MACE-MPA-0 (machine-learned potential) predicts that triclinic In<sub>2</sub>AlGaB<sub>2</sub>N<sub>6</sub> [P1] has a cell volume V of 136.1 Å³ and a number of formula units Z of 1. PBEsol gives Zn4N [Pm-3m] a unit cell volume (Z = 1) of 69.08 Å³ and a volume per atom of 13.82 Å³. PET-OMAD-S (machine-learned potential) predicts that wurtzite boron phosphide [P6<sub>3</sub>mc] has a cell volume V of 46.22 Å³, a number of formula units Z of 2 and a volume per atom of 11.56 Å³. PET-OMat-S (machine-learned potential) predicts that Cs2SnBrI3 [I4mm] has a unit cell volume of 747.3 Å³, a number of formula units Z of 2 and a volume per atom of 53.38 Å³. r2SCAN gives hexagonal ZrVB<sub>4</sub> [P6/mmm] a volume of the unit cell (Z = 1) of 53.94 Å³ and a volume per atom of 8.990 Å³. LDA predicts that pyrite-type ruthenium diselenide has a cell volume of 203.3 Å³ and a number of atoms in the cell of 12. PET-OMAD-S (machine-learned potential) gives tetragonal Ag<sub>2</sub>TlInI<sub>4</sub> [I422] a unit cell volume (16 atoms) of 505.0 Å³. PBEsol predicts that cubic antiperovskite Ba<sub>3</sub>NAs (remark: doubtful: two programs disagree under PBEsol) has a volume of the unit cell of 152.7 Å³ and a number of formula units Z of 1. PBEsol predicts that rhombohedral K<sub>4</sub>AgCl<sub>5</sub> [R-3m] has a cell volume V (hexagonal axes) of 831.5 Å³ and a number of atoms in the cell of 30. r2SCAN gives monoclinic CaFe<sub>3</sub>O<sub>6</sub> [C2/c] a cell volume (40 atoms) of 470.8 Å³. r2SCAN+rVV10 gives monoclinic Hg<sub>3</sub>Se<sub>2</sub>S [Cc] a volume of the unit cell (Z = 4) of 667.4 Å³. r2SCAN gives orthorhombic La<sub>3</sub>Al<sub>2</sub>Si<sub>2</sub> [Immm] a cell volume of 361.3 Å³ and a number of atoms in the cell of 14. PBE+D3(BJ) predicts that trigonal VPtSSe<sub>3</sub> [P3m1] has a unit-cell volume of 116.4 Å³, a number of formula units Z of 1 and a volume per atom of 19.40 Å³. r2SCAN gives orthorhombic Zr<sub>4</sub>BN [Imma] a unit cell volume (24 atoms) of 423.1 Å³. r2SCAN predicts that AgCdGaSiP2S2 [P-421m] has a cell volume V (Z = 2) of 345.1 Å³. r2SCAN predicts that tetragonal AgSnTe<sub>2</sub> [I4<sub>1</sub>/amd] has a volume of the conventional unit cell of 447.5 Å³, a number of atoms in the cell of 16 and a volume per atom of 27.97 Å³. r2SCAN predicts that orthorhombic NaBS<sub>2</sub>O<sub>8</sub> [P222] has a conventional cell volume of 143.3 Å³ and a number of formula units Z of 1. HSEsol gives rhombohedral perovskite LaCuO<sub>3</sub> a conventional cell volume (hexagonal axes, 30 atoms) of 332.0 Å³. HSE06 predicts that orthorhombic MgCuPdAu [Pmmm] has a unit cell volume of 60.52 Å³ and a number of formula units Z of 1. LDA gives tetragonal In<sub>2</sub>GaP<sub>2</sub>As [I-4m2] a unit cell volume (12 atoms) of 287.0 Å³. vdW-DF-cx gives Ni3Sn-type LaAl3 [P63/mmc] a volume of the conventional unit cell (8 atoms) of 175.3 Å³ and a volume per atom of 21.91 Å³. r2SCAN predicts that orthorhombic HfCoSi [Pnma] has a cell volume of 171.6 Å³ and a number of formula units Z of 4. PET-OMAD-S (machine-learned potential) predicts that trigonal NbSiC<sub>2</sub> [P3m1] has a volume of the unit cell of 194.4 Å³, a number of formula units Z of 4 and a volume per atom of 12.15 Å³. TPSS gives inverse Heusler Fe<sub>2</sub>NiAl a unit cell volume (16 atoms) of 184.1 Å³ and a volume per atom of 11.51 Å³. r2SCAN+rVV10 predicts that La2CuSbS5 [Ima2] has a cell volume V of 848.5 Å³, a number of formula units Z of 4 and a volume per atom of 23.57 Å³. r2SCAN predicts that orthorhombic Fe<sub>3</sub>Pd<sub>2</sub>Pt [Cmmm] has a unit cell volume of 165.1 Å³, a number of formula units Z of 2 and a volume per atom of 13.76 Å³. PET-MAD-S 1.6 (machine-learned potential) predicts that A-type lutetium oxide [P-3m1] has a unit cell volume of 63.21 Å³ and a number of atoms in the cell of 5. HSE06 predicts that orthorhombic silica (SiO<sub>2</sub>) [Ibam] has a unit cell volume (Z = 12) of 490.1 Å³ and a volume per atom of 13.62 Å³. r2SCAN+rVV10 gives rhombohedral BaThAs<sub>2</sub> [R-3m] a cell volume V (hexagonal axes) of 379.7 Å³ and a number of formula units Z of 3. optB88-vdW predicts that BaCu4P2 [R-3m] has a cell volume (hexagonal axes, Z = 3) of 357.0 Å³. PET-OMat-S (machine-learned potential) predicts that orthorhombic Ag<sub>6</sub>Cu [Immm] has a volume of the unit cell of 238.3 Å³, a number of atoms in the cell of 14 and a volume per atom of 17.02 Å³. r2SCAN predicts that rhombohedral InSnF<sub>6</sub> [R-3] has a volume of the unit cell (hexagonal axes) of 400.6 Å³, a number of atoms in the cell of 24 and a volume per atom of 16.69 Å³.